Computed values

formula	space group	functional	result
Mg3 Pt1 Sc3 Si2	P-62m	r²SCAN	formation energy relative to the convex hull 0.0 meV per atom; E_coh per atom 4.33 eV atom⁻¹; D(E_F) 0.26 per eV per atom; unrenormalised electronic heat capacity coefficient 5.58 mJ/(mol K²); mass density 4.48 g/cc; ΔE_f with SOC -0.744 eV atom⁻¹
B4 Ba1 Rh4	P42/n	r²SCAN	formation energy relative to the convex hull 55 meV per atom; E_coh per atom 5.86 eV atom⁻¹; D(E_F) 0.52 per eV per atom; unrenormalised electronic heat capacity coefficient 10.98 mJ/(mol K²); mass density 8.28 g/cc
Ca1 Ge1 Rh2	P63/mmc	r²SCAN	formation energy relative to the convex hull 5 meV per atom; E_coh per atom 4.93 eV atom⁻¹; D(E_F) 0.53 per eV per atom; unrenormalised electronic heat capacity coefficient 5.00 mJ/(mol K²); mass density 7.63 g/cc
Ga2 La3 Pd6	Im-3m	r²SCAN	formation energy relative to the convex hull 47 meV per atom; E_coh per atom 4.67 eV atom⁻¹; D(E_F) 0.64 per eV per atom; unrenormalised electronic heat capacity coefficient 16.5 mJ/(mol K²); mass density 8.89 g/cc